Formula & Space group & Method & Electron polaron coupling constant α & Polaron binding energy E_pol (electron) [meV] & Effective mass of the electron polaron [mₑ] & Frohlich coupling strength for holes & Effective longitudinal optical phonon frequency [meV] \\
\hline
CaGaSbO5 & C2/c & r2SCAN & 1.92 & 115 & 0.52 & 5.69 & 59 \\